Computed values

Task: estimate the r²SCAN+rVV10 result for AgIn2Te4 (space group I-4, No. 82).
Answer: density of electronic states at εF 0.62 per eV per atom